Simulation summary

tetragonal Hf₂Cu₂GeSiSb₂ (P-4m2) by LDA → unit-cell volume 138.0 Å³, number of formula units Z 1
orthorhombic SrScO(BO₃) (Pnma) by r2SCAN → unit-cell volume (28 atoms) 350.6 Å³
orthorhombic KMgBr₃ (Pnma) by r2SCAN → unit-cell volume (Z = 4) 574.0 Å³
hexagonal TiSiC₂ (P6₃mc) by rMS-RPBEl → unit-cell volume (Z = 2) 95.00 Å³
Y16GeC7S8 (P-1) by HSE06 → unit-cell volume (32 atoms) 624.0 Å³
tetragonal CoScN (P4/mmm) by PBEsol → unit-cell volume 35.37 Å³, number of atoms in the cell 3
orthorhombic La₂ZrS₅ (Pnma) by vdW-DF-cx → unit-cell volume (32 atoms) 680.6 Å³
tetragonal cesium silver bismuth bromide (P4/mmm) by PBEsol → unit-cell volume 359.2 Å³, number of atoms in the cell 10
rhombohedral NiHf₂Te₂ (R3m) by r2SCAN+rVV10 → unit-cell volume (hexagonal axes, 15 atoms) 369.9 Å³
trigonal AlGeSe₃ (P-31m) by optB86b-vdW → unit-cell volume (Z = 2) 236.5 Å³
tetragonal lithium magnesium phosphate (I-4) by r2SCAN → unit-cell volume 164.2 Å³, number of formula units Z 2
monoclinic Li₁₀Mn₂O₇ (C2) by PBE → unit-cell volume (38 atoms) 352.6 Å³